Calculated properties

amorphous Hf95Zr5 oxide | r2SCAN+rVV10 (remark: a learned potential made the glass) | Cahill-Watson-Pohl minimum thermal conductivity at T = 300 K 0.91 W/(m·K) | Cahill-Pohl minimum thermal conductivity at high temperature 1.0 W/(m·K) | longitudinal acoustic velocity 4.72 km s⁻¹ | transverse sound velocity 2.43 km s⁻¹